crystal	symmetry	functional	result
Zr₂O	P4₂/mnm, #136	r2SCAN+D3(BJ)-ATM	volume of the conventional unit cell (Z = 2) 95.42 Å³; volume per atom 15.90 Å³
GdB₉	P3̄m1, #164	r2SCAN	volume of the conventional unit cell (Z = 2) 209.0 Å³
Te₂SeO₇	Pmn2₁, #31	HSE06+D3	unit cell volume (Z = 2) 300.0 Å³; volume per atom 15.00 Å³
C18H8N4O2	C2/m	rVV10	unit cell volume (Z = 2) 613.9 Å³; volume per atom 9.592 Å³
Li3Ni4NbO8	C2/m	r2SCAN+U	unit cell volume 296.6 Å³; number of formula units Z 2
TiF3	Pm-3m	r2SCAN+rVV10	conventional cell volume 59.47 Å³; number of atoms in the cell 4
LaSc₃	Pm3̄m, #221	LDA	unit cell volume 99.78 Å³; number of atoms in the cell 4; volume per atom 24.95 Å³
Lu₁₁Y₁₂HfO₂₆(O₂)₁₁	P1, #1	r2SCAN	unit cell volume (Z = 1) 897.8 Å³; volume per atom 12.47 Å³
cubic perovskite BaSnO₃	-	PBEsol	volume of the unit cell (5 atoms) 70.18 Å³
CaZnAl	C2/m, #12	WC	unit cell volume (Z = 4) 250.6 Å³
Rh4HgZnTe2	P4mm	r2SCAN	unit cell volume (8 atoms) 163.9 Å³
Dy₃Rh₂In₃	P6̄2m, #189	r2SCAN	cell volume V (8 atoms) 180.1 Å³; volume per atom 22.51 Å³
TiSnS₄	P2/m, #10	rev-vdW-DF2	conventional cell volume (6 atoms) 126.8 Å³; volume per atom 21.13 Å³
Sr8Fe3N8	C2/m	r2SCAN	cell volume V (38 atoms) 714.4 Å³
PdAg	Pmmn, #59	rev-vdW-DF2	volume of the unit cell 65.12 Å³; number of formula units Z 2
Cs₅AuCl₄	I4/mmm, #139	r2SCAN	unit cell volume 878.2 Å³; number of formula units Z 2